Calculated properties

Calculations on Dy3NS3 (Pnma, #62) with r2SCAN meta-GGA yield an elastic constant (C44) of 49.9 GPa, an elastic constant (C55) of 44.7 GPa and an elastic constant (C66) of 25.4 GPa.
Calculations on TaGe (Immm, #71) with r2SCAN meta-GGA yield an elastic constant (C44) of 115 GPa, an elastic constant (C55) of 77.0 GPa and an elastic constant (C66) of 56.8 GPa.
Calculations on Sc3CuSe (Cmcm) with r2SCAN meta-GGA yield an elastic constant (C11) of 121 GPa, an elastic constant (C12) of 63.1 GPa, an elastic constant (C13) of 48.5 GPa, an elastic constant (C22) of 93.2 GPa, an elastic constant (C23) of 67.3 GPa and an elastic constant (C33) of 129 GPa.
With r²SCAN+rVV10, we obtain for FeCrSe4 (C2/m, #12) an elastic constant (C46) of -8.4 GPa.
With r2SCAN meta-GGA, we obtain for Sc3CuN (Cmcm, #63) an elastic constant (C44) of 42.4 GPa, an elastic constant (C55) of 67.3 GPa and an elastic constant (C66) of 38.5 GPa.
Calculations on Ti3SbN (Cmcm, #63) with r2SCAN meta-GGA yield an elastic constant (C44) of 56.9 GPa, an elastic constant (C55) of 86.1 GPa and an elastic constant (C66) of 103 GPa.
Calculations on AlVAsO6 (P42nm) with r²SCAN+U and HSE06 yield an elastic constant (C11) of 353 GPa, an elastic constant (C12) of 192 GPa, an elastic constant (C13) of 165 GPa, an elastic constant (C33) of 535 GPa, an elastic constant (C44) of 168 GPa and an elastic constant (C66) of 255 GPa.
Calculations on Y3Mg3Au2Al (P-62m, #189) with r2SCAN meta-GGA yield an elastic constant (C11) of 102 GPa, an elastic constant (C12) of 45.3 GPa, an elastic constant (C13) of 66.9 GPa, an elastic constant (C33) of 75.8 GPa and an elastic constant (C44) of 52.1 GPa.
With r2SCAN meta-GGA, we obtain for CrCuAl2 (P4/mmm, #123) an elastic constant (C11) of 214 GPa, an elastic constant (C12) of 10.1 GPa, an elastic constant (C13) of 92.7 GPa, an elastic constant (C33) of 140 GPa, an elastic constant (C44) of 111 GPa and an elastic constant (C66) of 27.1 GPa.
Calculations on K2Se3 (Cmc2_1, #36) with r²SCAN+rVV10 and r²SCAN yield an elastic constant (C11) of 44.9 GPa, an elastic constant (C12) of 14.7 GPa, an elastic constant (C13) of 10.8 GPa, an elastic constant (C22) of 30.5 GPa, an elastic constant (C23) of 12.0 GPa and an elastic constant (C33) of 32.3 GPa.
Calculations on BaRhSnGe2 (I4mm) with r2SCAN meta-GGA yield an elastic constant (C11) of 134 GPa, an elastic constant (C12) of 52.1 GPa, an elastic constant (C13) of 53.2 GPa, an elastic constant (C33) of 134 GPa, an elastic constant (C44) of 38.1 GPa and an elastic constant (C66) of 37.7 GPa.
Calculations on β-Ca2SiO4 (P21/c) with r2SCAN meta-GGA yield an elastic constant (C11) of 190 GPa, an elastic constant (C12) of 54.5 GPa, an elastic constant (C13) of 70.6 GPa, an elastic constant (C22) of 230 GPa, an elastic constant (C23) of 65.0 GPa and an elastic constant (C33) of 189 GPa.
With r2SCAN meta-GGA, we obtain for Y2RhAuAl4 (Amm2, #38) an elastic constant (C11) of 152 GPa, an elastic constant (C12) of 94.8 GPa, an elastic constant (C13) of 41.4 GPa, an elastic constant (C22) of 188 GPa, an elastic constant (C23) of 72.6 GPa and an elastic constant (C33) of 148 GPa.
Calculations on ZnSO4 (Pnma, #62) with r2SCAN meta-GGA yield an elastic constant (C44) of 28.4 GPa, an elastic constant (C55) of 46.7 GPa and an elastic constant (C66) of 38.8 GPa.
With r²SCAN+U, we obtain for Fe2CrTi3(PO4)6 (P1) an elastic constant (C44) of 62.6 GPa, an elastic constant (C55) of 53.2 GPa, an elastic constant (C66) of 57.2 GPa, an elastic constant (C14) of 4.3 GPa, an elastic constant (C15) of -0.5 GPa and an elastic constant (C16) of -3.6 GPa.
With r2SCAN meta-GGA, we obtain for SrCaZnP2 (Cmc21) an elastic constant (C11) of 137 GPa, an elastic constant (C12) of 29.0 GPa, an elastic constant (C13) of 22.6 GPa, an elastic constant (C22) of 56.6 GPa, an elastic constant (C23) of 30.9 GPa and an elastic constant (C33) of 69.9 GPa.
Calculations on Fe5Rh3 (Im-3m, #229) with r2SCAN meta-GGA yield an elastic constant (C11) of 318 GPa, an elastic constant (C12) of 155 GPa and an elastic constant (C44) of 124 GPa.
Calculations on BiInTe3 (P2_1/m, #11) with r²SCAN+rVV10 (remark: elastically unstable) yield an elastic constant (C11) of 38.8 GPa, an elastic constant (C12) of 7.6 GPa, an elastic constant (C13) of 4.9 GPa, an elastic constant (C22) of 44.6 GPa, an elastic constant (C23) of 10.2 GPa and an elastic constant (C33) of 34.7 GPa.
With r2SCAN meta-GGA, we obtain for Sr2Cu4Al5 (Fmmm, #69) an elastic constant (C44) of 51.3 GPa, an elastic constant (C55) of 68.8 GPa and an elastic constant (C66) of 43.1 GPa.
Calculations on MnSeO4 (Cmcm, #63) with r²SCAN+U yield an elastic constant (C44) of 37.9 GPa, an elastic constant (C55) of 40.7 GPa and an elastic constant (C66) of 25.9 GPa.
With r2SCAN meta-GGA, we obtain for CoPt4Cu (P4/mmm, #123) an elastic constant (C11) of 430 GPa, an elastic constant (C12) of 128 GPa, an elastic constant (C13) of 189 GPa, an elastic constant (C33) of 300 GPa, an elastic constant (C44) of 97.9 GPa and an elastic constant (C66) of 56.9 GPa.
Calculations on RhZnGa4 (I4/mcm, #140) with r2SCAN meta-GGA yield an elastic constant (C11) of 137 GPa, an elastic constant (C12) of 73.1 GPa, an elastic constant (C13) of 71.1 GPa, an elastic constant (C33) of 216 GPa, an elastic constant (C44) of 9.9 GPa and an elastic constant (C66) of 28.4 GPa.
Calculations on LaCo2Ni3 (Pmma, #51) with r2SCAN meta-GGA yield an elastic constant (C11) of 202 GPa, an elastic constant (C12) of 86.5 GPa, an elastic constant (C13) of 89.6 GPa, an elastic constant (C22) of 269 GPa, an elastic constant (C23) of 63.6 GPa and an elastic constant (C33) of 166 GPa.
With r2SCAN meta-GGA, we obtain for Pd2AgSb2 (C2/m, #12) an elastic constant (C46) of 6.7 GPa.
With r²SCAN+rVV10, we obtain for La6Sb5P (C2/m, #12) an elastic constant (C46) of 18.8 GPa.
With r²SCAN+rVV10, we obtain for LiSn(NH2)3 (P2_1/c, #14) an elastic constant (C11) of 24.0 GPa, an elastic constant (C12) of 14.6 GPa, an elastic constant (C13) of 11.5 GPa, an elastic constant (C22) of 18.8 GPa, an elastic constant (C23) of 9.0 GPa and an elastic constant (C33) of 15.5 GPa.
Calculations on ZrPd5As (P4/mmm, #123) with r2SCAN meta-GGA yield an elastic constant (C11) of 216 GPa, an elastic constant (C12) of 148 GPa, an elastic constant (C13) of 138 GPa, an elastic constant (C33) of 215 GPa, an elastic constant (C44) of 59.5 GPa and an elastic constant (C66) of 73.8 GPa.
Calculations on NdCo2Al8 (Pbam, #55) with r2SCAN meta-GGA yield an elastic constant (C11) of 208 GPa, an elastic constant (C12) of 59.4 GPa, an elastic constant (C13) of 66.0 GPa, an elastic constant (C22) of 188 GPa, an elastic constant (C23) of 74.9 GPa and an elastic constant (C33) of 211 GPa.
With r2SCAN meta-GGA, we obtain for AgAu5Zn (P4/mmm, #123) an elastic constant (C11) of 142 GPa, an elastic constant (C12) of 122 GPa, an elastic constant (C13) of 116 GPa, an elastic constant (C33) of 130 GPa, an elastic constant (C44) of 32.3 GPa and an elastic constant (C66) of 13.0 GPa.
Calculations on Pt2ZrGe (Cmcm, #63) with r2SCAN meta-GGA yield an elastic constant (C11) of 284 GPa, an elastic constant (C12) of 164 GPa, an elastic constant (C13) of 157 GPa, an elastic constant (C22) of 240 GPa, an elastic constant (C23) of 127 GPa and an elastic constant (C33) of 357 GPa.
With r2SCAN meta-GGA, we obtain for BaTa2N4 (Cc, #9) an elastic constant (C46) of -0.2 GPa.
Calculations on K4SnSe4 (Pnma, #62) with r²SCAN+rVV10 yield an elastic constant (C44) of 10.6 GPa, an elastic constant (C55) of 12.8 GPa and an elastic constant (C66) of 10.6 GPa.